First-principles data

Calculations on monoclinic RbYI4 (space group C2/c, No. 15) with r2SCAN+rVV10 yield a principal EFG component V_zz at the Rb site of 2.85 ×10²¹ V/m², a (V_xx − V_yy)/V_zz at the Rb site of 0.91, a modulus of the rubidium nuclear quadrupole coupling e²Qq/h of 9.21 MHz, a frequency of the uppermost Rb NQR line of 5.21 MHz, a principal EFG component V_zz at the Y site of 2.17 ×10²¹ V/m² and a (V_xx − V_yy)/V_zz at the Y site of 0.34.
With DFT (r2SCAN), we obtain for rhombohedral SrCaSn6 (space group R-3m, No. 166) an average Bader volume of Sr of 20.0 Å^3, an average Bader volume of Ca of 15.4 Å^3 and an average Bader volume of Sn of 32.4 Å^3.
With r2SCAN+rVV10, we obtain for CsAlP2Se3S4 (space group C2) a mean Bader charge on cesium atoms of 0.84 e, a mean Bader charge on aluminum atoms of 2.32 e, a mean Bader charge on phosphorus atoms of 1.11 e, a mean Bader charge on selenium atoms of -0.51 e and a mean Bader charge on sulfur atoms of -0.96 e.
Calculations on trigonal Fe7Pd3 (space group P3m1, No. 156) (at the lattice parameters of Fe7Co3) with DFT (r2SCAN) yield a density of states within about 0.2 eV of the Fermi energy of 0.834 states/eV per atom, a degree of spin polarisation around E_F of -65.86 % and a maximum local spin moment of 2.865 Bohr magnetons.